- (110) cubic Fr2PdH6 surface (Fm-3m), d_slab = 12.8 Å: HSE06 distance between the film's outermost nuclei 11.68 Å, shortest distance between two atoms 1.603 Å
- (11-20) rhombohedral CsHSe surface (R3m), d_slab = 16.8 Å: PBEsol distance between the film's outermost nuclei 14.58 Å, shortest distance between two atoms 1.484 Å